{"compound": "α-alumina", "system": "Zn–vacancy complex (Zn_Al–V_Al)", "method": "PBE0", "remark": "Zn_Al–v_Al(-4) may not be converged; Zn_Al–v_Al can rearrange into a lower defect; v_Al can rearrange into a lower defect", "Eb (energy cost of separating the pair) for Zn_Al⁻¹ + V_Al⁻³ ⇌ (Zn_Al-V_Al)⁻⁴ [eV]": -1.08}